Crystal	Symmetry	System	Functional	Remark	Result
trigonal Ru5Ir2Si2Ge2	P3m1, No. 156	-	PBEsol+DMFT	-	long-time d-shell moment in the paramagnet (maximum over sites) 0.639 Bohr magnetons; largest instantaneous d-shell magnetic moment 1.659 Bohr magnetons; quasiparticle mass enhancement factor m*/mb 1.328
tetragonal CaCuBN	P4/nmm, No. 129	-	DFT-r2SCAN	-	electric field gradient Vzz at Ca 0.94 ×10²¹ V/m²; Ca quadrupolar asymmetry parameter ηQ 0.00; magnitude of the Ca quadrupole coupling constant 0.930 MHz; highest Ca NQR frequency 0.199 MHz; electric field gradient Vzz at Cu -0.97 ×10²¹ V/m²; Cu quadrupolar asymmetry parameter ηQ 0.00
AgReO4	I41/a	-	HSE06, on the structure from r2SCAN+rVV10	-	optical dielectric constant ε∞ calculated with HSE06 4.07
tetragonal Zr4NiPt	I422, No. 97	-	DFT-r2SCAN	-	formation energy -0.57 eV atom⁻¹
Pb(111) contact to monolayer GaS	-	-	r2SCAN+rVV10 with HSE06 band edges	this method failed a lab check: a barrier's change between two contacts, against spectra	n-type SBH 0.492 eV; p-type SBH 2.78 eV
Y3Rh4	R-3	-	DFT-r2SCAN	-	ε2^inter(0.5 eV) 73; ε2^inter(0.75 eV) 53; ε2^inter(1 eV) 39; ε2^inter(1.25 eV) 30; ε2^inter(1.5 eV) 26; ε2^inter(2 eV) 17
Ta2Rh3Pt4	C2/m	-	DFT-r2SCAN	-	bulk elastic modulus 280 GPa
BaYAgSeS2	Cmcm	-	r2SCAN+rVV10	-	linear pressure coefficient of Eg -10.6 meV/GPa; calculated dE_g/d ln V 0.55 eV; hydrostatic bulk modulus 51.5 GPa
RbNa3Ag2As2	Pm	-	r2SCAN+rVV10	-	hull distance 50 meV per atom; E_coh per atom 2.49 eV atom⁻¹; mass density 4.28 g/cm^3
monoclinic K3NpTi2Te6	C2/m, No. 12	-	r2SCAN+rVV10	-	μ0M 0.18 T
BaS3(101) deposited on Zn3Mo2O9(001)	-	-	r2SCAN+rVV10	-	work of separation (WoS) 0.772 J m-2; shortest film–substrate distance 2.31 angstrom; dipole potential step across the interface -0.912 eV
rhombohedral KAg2RhF6	R-3, No. 148	-	DFT-r2SCAN	-	effective mass of electrons 0.61 m_e
Pt2SnSb	P-6m2	-	DFT-r2SCAN	-	bulk elastic modulus 144 GPa
orthorhombic CaFe2(PO4)2(OH)	Pbam, No. 55	-	r2SCAN+U shifted to the HSE06 gap	-	refractive index at 589 nm for light polarized along a 1.96; n (E ∥ b, λ = 589 nm) 1.87; refractive index at 589 nm for light polarized along c 1.87
AmI2	P21/c	-	r2SCAN+rVV10	-	m*_DOS (electrons) 0.68 m_e; electron effective density of states (Nc) at room temperature 1.4e+19 cm⁻³; energy separation to the next conduction band of the same spin 0.08 eV; energy separation to the opposite-spin conduction band minimum 0.85 eV; mh 15 m_e; valence-band density-of-states effective mass 11 m_e
Hf2Zr3In	P4/mmm	-	DFT-r2SCAN	-	formation energy -0.12 eV atom⁻¹
orthorhombic Sr2MnScSe5	Cmc21, No. 36	-	DFT-HSE06	-	calculated spin-resolved band gap (one channel) 2.54 eV
tetragonal Ho7Co4InGe12	P4/m, No. 83	-	DFT-r2SCAN	-	450 nm reflectance 48 %; 550 nm reflectance 52 %; 633 nm reflectance 51 %; 650 nm reflectance 51 %
monoclinic RuSbS	P21/c, No. 14	T = 300 K	DFT-r2SCAN	-	frequency ω at which the normalized cumulative κL of 100 nm grains reaches 50% 94 cm⁻¹; frequency ω at which the normalized cumulative κL of 100 nm grains reaches 90% 153 cm⁻¹
hexagonal WSi2	P6222	-	DFT-r2SCAN	-	elastic compliance sum S11 + S12 at 0 K 2.29 1/TPa; S13 at 0 K -0.77 1/TPa; S33 at 0 K 2.79 1/TPa
Ti4RhCu3	P4mm	-	DFT-PBEsol	-	minimum optical phonon frequency ω_min at the Γ point (imaginary modes negative) 57.24 cm⁻¹
trigonal CuScS2	P3m1, No. 156	-	r2SCANh	-	optical permittivity ε_opt 8.07; wavenumber of the lowest optical phonon at the Γ point 98 cm⁻¹; highest phonon frequency at Γ with the non-analytical term correction 403 cm⁻¹
monoclinic Cu2TiS3	Cc, No. 9	-	r2SCAN shifted to the HSE06 gap	-	long-wavelength index of refraction 3.33; optical permittivity ε_opt 11.1; refractive index n (λ = 589 nm) 4.78; zero-frequency electronic birefringence Δn(0) 0.314; birefringence value (Δn) at λ = 589 nm 0.937; direct-transition absorption onset at α = 1 × 10⁴ cm⁻¹ 1.54 eV
monoclinic Tl3GaTh2Te6	C2/m, No. 12	-	r2SCAN+rVV10	-	average Bader volume per Tl atom 32.7 Å³; average Bader volume per Ga atom 23.2 Å³; average Bader volume per Th atom 24.6 Å³; average Bader volume per Te atom 43.2 Å³